Computed values

1T-tungsten disulphide
functional: rev-vdW-DF2
cell volume V (Z = 1): 53.48 Å³
volume per atom: 17.83 Å³

ZnV₅ in Cmmm, no. 65
functional: PBEsol
cell volume: 155.9 Å³
number of atoms in the cell: 12
volume per atom: 12.99 Å³